HSE06 + SOC predicts that the interface of CdSe with Hg0.4375Cd0.125Mg0.4375Se, coherently strained to (001)-oriented Zn0.125Cd0.875Se has an electron barrier from the first layer into the second of -0.0549 eV, a hole barrier from the first layer into the second of 0.0635 eV, a calculated first layer's gap of 1.37 eV and a calculated second layer's gap of 1.38 eV. HSE06 + SOC predicts that the interface of InAs with In0.75Al0.25As0.5625Sb0.4375, coherently strained to (001)-oriented GaSb has an electron barrier from the first layer into the second of 0.524 eV, a hole barrier from the first layer into the second of -0.257 eV, a calculated first layer's gap of 0.263 eV and a calculated second layer's gap of 0.530 eV. HSE06 + SOC gives the interface of AlxGa1−xAs (x = 0.0625) with In0.0625Ga0.9375As0.875P0.125, coherently strained to (001)-oriented GaAs an electron barrier from the first layer into the second of -0.050 eV, a hole barrier from the first layer into the second of 0.003 eV, a calculated first layer's gap of 1.373 eV and a calculated second layer's gap of 1.327 eV. HSE06 + SOC predicts that the interface of InAs with AlxGa1−xSb (x = 0.1875), coherently strained to (001)-oriented InAs has an electron barrier from the first layer into the second of 1.03 eV, a hole barrier from the first layer into the second of -0.524 eV, a calculated first layer's gap of 0.300 eV and a calculated second layer's gap of 0.810 eV. HSE06 + SOC predicts that the interface of GaSb with InAs1−xSbx (x = 0.0625), coherently strained to (001)-oriented GaSb has an electron barrier from the first layer into the second of -0.877 eV, a hole barrier from the first layer into the second of 0.496 eV, a calculated first layer's gap of 0.589 eV and a calculated second layer's gap of 0.208 eV. a dielectric-dependent hybrid + SOC gives the interface of LaAlxIn1−xO3 (x = 0.75) with Sr0.5Ca0.5Hf0.5Ti0.5O3, coherently strained to (001)-oriented GdScO3 (remark: this method failed a lab check: barrier for electrons) an electron barrier from the first layer into the second of -1.673 eV. a dielectric-dependent hybrid + SOC gives Ba0.5Ca0.5SnO3/Ca0.5Pb0.5SnO3 on LaInO3(001) (remark: this method failed a lab check: barrier for electrons) an electron barrier from the first layer into the second of 0.552 eV. a dielectric-dependent hybrid + SOC gives LaAl0.25Lu0.75O3/Ba0.5Ca0.5Zr0.25Sn0.75O3 on Ba0.5Ca0.5Zr0.25Sn0.75O3(001) (remark: this method failed a lab check: barrier for electrons) an electron barrier from the first layer into the second of -2.457 eV.